crystal  symmetry  method  RPA correction to the energy relative to the starting structure [meV atom⁻¹]  RPA relative energy (starting structure as zero) [meV atom⁻¹]
MgSc2S4  Fd-3m  the RPA on two polymorphs  0.0  0.0